Simulation summary

r2SCAN run on LaMg5Cu2 in Immm finished: field gradient Vzz (La) = 11.5 ×10²¹ V/m², field gradient's asymmetry (La) = 0.31, quadrupole coupling size (La) = 57.2 MHz, highest NQR line (La) = 12.1 MHz, field gradient Vzz (Cu) = 0.42 ×10²¹ V/m², field gradient's asymmetry (Cu) = 0.17
HSE06 run on Sr3CoRuO6 in C2/c finished: electronic permittivity = 4.32, refractive index = 2.08, birefringence = 0.189, reflectance below the gap = 0.123, electronic polarisability = 18.7 Å³ per formula unit
r2SCAN run on kesterite-type CZTS finished: mean linear thermal expansion (1000 K) = 11.0 ppm/K, mean linear thermal expansion (1300 K) = 11.1 ppm/K
r2SCAN run on Y15CoO16(O2)8 in Cm, (110) surface (remark: may be polar) finished: surface energy = 1.10 J/m2
r2SCAN run on ScCu2Ga in P6_3/mmc finished: states at the Fermi level = 0.53 per eV per atom
r2SCAN run on Sr2Cu7 in R-3m finished: plasma frequency = 3.44 eV, rms Fermi velocity = 4.15 ×10⁵ m/s, resistivity times mean free path = 21.0 ×10⁻¹⁶ Ω m², lowest plasma frequency = 3.38 eV, highest plasma frequency = 3.54 eV, resistivity times mean free path along best axis = 17.6 ×10⁻¹⁶ Ω m²
r2SCAN run on TaV2Ga2 in P4/mbm finished: resistivity times mean free path along worst axis = 37.9 ×10⁻¹⁶ Ω m²
r²SCAN+rVV10 run on Na2Tl2Cl7 in C2/m finished: energy of formation = -1.28 eV/atom
r²SCAN+rVV10 shifted to the HSE06 gap run on C15H16FeO2 in P21 finished: refractive index at long wavelengths = 1.72, electronic permittivity = 2.94, refractive index at 589 nm = 1.74, birefringence at long wavelengths = 0.061, birefringence at 589 nm = 0.074, Abbe number = 44
r2SCAN run on Ba2Sr6Mg in Immm finished: volume = 56.1 Å³/atom
r2SCAN run on Ba3MgPtO6 in R-3c finished: electrons per atom (filled shells, Ba 5p) = 5.8, band centre from the valence band top (filled shells, Ba 5p) = -11.31 eV, electrons per atom (filled shells, Pt 5d) = 7.7, band centre from the valence band top (filled shells, Pt 5d) = -3.47 eV, electrons per atom (filled shells, O 2p) = 5.3, band centre from the valence band top (filled shells, O 2p) = -2.38 eV
r2SCAN run on La2IrGa8 in P4/mmm finished: mean Bader charge (La) = 1.26 e, mean Bader charge (Ir) = -1.42 e, mean Bader charge (Ga) = -0.14 e